First-principles data

cubic perovskite CsYbCl₃ | M06-SX | unit cell volume (5 atoms) 154.6 Å³